Calculations on orthorhombic PHF2 [P2_12_12_1] (external pressure of 6 GPa) with r²SCAN+D3(BJ) yield a longest distance from H to its first shell of neighbours of 1.390 Å and a change in volume of -20.12 %.